Calculated properties

- Ni3B (space group Pnma), neutral Ni vacancy, site 8d at 0.18 0.06 0.66, Ni-rich: r2SCAN unrelaxed defect formation energy 1.72 eV, change in total magnetization 0.0 μB
- barium strontium gallium arsenide (Ba2SrGa2As4) (space group C2/m, #12), T = 300 K: r2SCAN+rVV10 cubic anharmonic force as a percentage of the harmonic force at classical thermal displacements 21, percent of heat-carrying phonon scattering due to four-phonon processes 6, percentage of κ_lat carried by phonon coherences 6